Calculated properties

We ran r²SCAN on YCuP2 (space group P4/nmm) and found that its average Bader volume of Y is 14.2 Å^3, its average Bader volume of Cu is 11.7 Å^3 and its average Bader volume of P is 20.8 Å^3.
When C9H3Co2FO6 (space group C2/c) is calculated with r2SCAN+rVV10, the average Bader volume of Co is 9.4 Å^3, the average Bader volume of H is 7.0 Å^3, the average Bader volume of C is 8.8 Å^3, the average Bader volume of O is 15.0 Å^3 and the average Bader volume of F is 11.7 Å^3.
When C8H8CuN14O4 (space group P21/c) is calculated with r2SCAN+rVV10, the average Bader volume of Cu is 9.9 Å^3, the average Bader volume of C is 7.0 Å^3, the average Bader volume of O is 17.0 Å^3, the average Bader volume of N is 13.4 Å^3 and the average Bader volume of H is 3.8 Å^3.
We ran r²SCAN on CsSeO2Cl (space group P2_1/m) and found that its average Bader volume of Cs is 37.6 Å^3, its average Bader volume of Se is 18.4 Å^3, its average Bader volume of Cl is 33.2 Å^3 and its average Bader volume of O is 19.8 Å^3.